Simulation summary

Pt3VO8 (space group P-3m1) / DFT-r2SCAN / unit cell volume: 145.0 Å³ / number of formula units Z: 1
GaAlN2 (space group P3m1) / PET-MAD-S 1.6+D3(BJ) (machine-learned potential) / unit cell volume: 43.21 Å³ / number of atoms in the cell: 4